First-principles data

hexagonal Cs1 Er1 S2 in P6_3/mmc | r2SCAN and r2SCAN+rVV10 | highest polar longitudinal optical phonon frequency: 297 1/cm
monoclinic Ag1 Au1 Ba2 O4 in C2/m | PBEsol | min. optical phonon freq. at Γ (imag. as negative): 40.22 1/cm
monoclinic B4C (010)/SnSe (100) [Pnma] stack | r2SCAN+rVV10 with HSE06 band edges | valence band discontinuity ΔEv (positive if higher in B4C): -0.91 eV | conduction band discontinuity ΔEc (positive if higher in B4C): 1.89 eV
trigonal Ge1 In2 O6 Zn1 in P-3m1 | SevenNet-l3i5+D3(BJ) (machine-learned potential) (remark: doubtful: the cell is unstable against strain in DFT) | elastic tensor component C11: 155.7 GPa | elastic tensor component C12: 114.5 GPa | elastic tensor component C13: 37.98 GPa | elastic tensor component C33: 60.62 GPa | elastic tensor component C44: -16.29 GPa
amorphous Ga29S71 | r2SCAN+rVV10 (remark: a learned potential made the glass) | ρ: 2.898 g/cc | modulus of elasticity: 23.880 GPa | average coordination number: 2.820 | mean bond length ⟨d⟩: 2.261 Å | energy of formation: -0.427 eV atom⁻¹
B1 NdTe | r2SCAN+rVV10 | heat of formation: -1.69 eV atom⁻¹ [measured: formation enthalpy -72 kcal/mol (298 K)]
rhombohedral Ac1 O8 Pa3 in R-3m | HSE06 | computed bandgap energy: 0.00 eV
orthorhombic F5 Sb1 Sr1 in Pbcm | r2SCAN | average Sr Bader charge: 1.76 e | average Sb Bader charge: 2.23 e | average F Bader charge: -0.80 e
α-ZrP (Zr(HPO4)2·H2O) | r2SCAN+rVV10 | heat of formation: -2.22 eV atom⁻¹ [measured: formation enthalpy -827.8 kcal/mol for Zr(HPO4)2(H2O), or -2.244 eV/atom (α, 298 K, fully crystalline, precipitated very slowly from HF, solution calorimetry)]
K3Mn2O8 in R-3m, (01-18) surface | r2SCAN | γ_surf: 0.26 J/m^2
orthorhombic ordered Mg0.5Zn0.5Se in Pna2_1, point defect Li_Zn | r2SCAN+rVV10 with HSE06 band edges (remark: further charges may be stable) | acceptor ionization energy (0/1-): 0.55 eV | Ec − ε(0/1-): 2.58 eV
Si(111)/Y3Si5(0001) heterointerface with Ge atoms occupying Si sites, 1.3·10¹⁴ at./cm² | r2SCAN (remark: an idealized interface; this method failed its lab check) | ΔE (substituting for Si in Y3Si5 atomic layer 2, relative to the main interface site): 0.01 eV | dopant energy on the Si sublattice deep inside Y3Si5, relative to the primary interface site: 0.01 eV
triclinic Ca3 N5 Y3 in P-1 | HSE06 | computed bandgap energy: 0.75 eV
monoclinic Mn1 Nb1 O6 V1 in P2_1/m | r2SCAN+U shifted to the HSE06 gap | refractive index in the long-wavelength limit: 2.29 | ε∞: 5.24 | optical constant n at 589 nm: 2.44 | long-wavelength Δn: 0.212 | birefringence at 589 nm: 0.266 | threshold energy for direct absorption of 1 per micrometer: 2.46 eV
NiAs-type MgTe in P63/mmc | r2SCAN+rVV10 | mass density: 4.85 g/cc | formation energy ΔEcp relative to the most competing phases: 23 meV per atom | atomisation energy per atom: 3.17 eV atom⁻¹ [measured: MgTe (phase not stated): density 3.86 g/cm³ (hexagonal), cohesive energy 571 kJ/mol, or 2.96 eV per atom (heats of formation)]
UPH in P-6m2 | r2SCAN | heat of formation: -0.94 eV atom⁻¹
hexagonal Bi2 Ir1 Mg6 in P-62m | r2SCAN | PDOS(EF) of iridium 5d orbitals per eV per atom of Ir: 0.28 | PDOS(EF) of bismuth 6s orbitals per eV per atom of Bi: 0.012 | PDOS(EF) of bismuth 6p orbitals per eV per atom of Bi: 0.91
tetragonal Ag8 Mg1 in I4/mmm | r2SCAN | bulk elastic modulus: 97 GPa
rhombohedral Cd1 Pb2 Se4 Sn1 in R-3m, point defect Pb_Sn^0, 32-atom supercell | LDA | computed HOMO-LUMO gap: 0.167 eV
rhombohedral Fe1 Hf2 V3 in R-3m | r2SCAN | mass density: 9.99 g/cc
tetragonal F1 Na5 Nd4 O16 Si4 in I-4, point defect Zr_Nd | r2SCAN with HSE06 band edges (remark: further charges may be stable; 4f levels left out) | ε(1+/0) − Ev: 5.30 eV | donor ionization energy (1+/0): 1.02 eV
tetragonal Ga2 Zn1 Zr1 in P4/mmm | RPA@r2SCAN | heat of formation: -0.53 eV atom⁻¹
trigonal Cd2 Sb2 Yb1 in P-3m1 | r2SCAN+rVV10 | average Yb Bader charge: 1.40 e | average Cd Bader charge: 0.34 e | average Sb Bader charge: -1.04 e
cubic Ag1 Ca2 Ga1 in Fm-3m | HSE12s | min. optical phonon freq. at Γ (imag. as negative): 62.49 1/cm
trigonal Al3 As1 N1 P1 in P3m1 | PBEsol | min. optical phonon freq. at Γ (imag. as negative): 47.42 1/cm
monoclinic Hf1 O4 V1 in C2/m, calculated at 300 K | r2SCAN+U | 100 × F_cubic/F_harmonic at classical thermal displacements: 14 | percentage share of four-phonon interactions in the scattering of heat-conducting phonons: 8 | percentage of lattice thermal conductivity from wave-like tunnelling: 4
orthorhombic B6 Cr2 Th1 in Immm | r2SCAN+SOC (remark: The undoped crystal's own electrons and holes change the coefficient by 10 μV/K or more up to 10²¹ per cm³ at 300 K, up to 10²¹ at 600 K and up to 10²¹ at 900 K, and the second set's often at heavier doping and lower temperature too. Those values hang on the overlap, and on giving electrons and holes the same relaxation time. r2SCAN can close a real gap) | relaxation-time-normalized electrical conductivity of the undoped crystal parallel to the c axis at 300 K: 170 ×10¹⁸ per Ω m s | relaxation-time-normalized electrical conductivity of the undoped crystal parallel to the c axis at 600 K: 180 ×10¹⁸ per Ω m s | relaxation-time-normalized electrical conductivity of the undoped crystal parallel to the c axis at 900 K: 190 ×10¹⁸ per Ω m s
monoclinic Mn8 Nb3 Zn1 in Cm | r2SCAN | C46: 1.7 GPa
tetragonal ordered Ga0.2Sc0.8N in I4/m | r2SCAN | hole effective mass (harmonic mean over directions): 0.404 m_0 | modulus of rigidity (Hill average): 145.4 GPa | E_Hill: 355.4 GPa | elastic tensor component C11: 385.0 GPa | elastic tensor component C12: 132.5 GPa
orthorhombic Ag1 Ga1 O4 Zn2 in Pmn2_1 | r2SCAN | heat of formation: -1.47 eV atom⁻¹
monoclinic GaAlO3 in C2/m, (20-1) surface, ending in Ga over O | r2SCAN | outward shift δz of outer Ga atoms with respect to mid-slab: -0.61 Å
orthorhombic Ir1 Sb1 Y1 in Pnma | r2SCAN | interband ε2 averaged over 800–2500 nm: 21